Simulation summary

formula, space group, system, theory, remark, formation energy with Fermi level at valence band top (charge +5) [eV], formation energy with Fermi level at valence band top (charge +4) [eV], formation energy with Fermi level at valence band top (charge +3) [eV], formation energy with Fermi level at valence band top (charge +2) [eV], formation energy with Fermi level at valence band top (charge 0) [eV]
TaLuO4, I4_1/a, "interstitial tantalum (Ta_{i}), at the defect's most favorable μ limit", r²SCAN with HSE06 band edges, "further charges may be stable; From another starting structure this defect rearranged the whole cell, so a lower form exists, its energies are upper limits, and its levels may be wrong", -14.28, -10.52, -7.09, -3.18, 5.46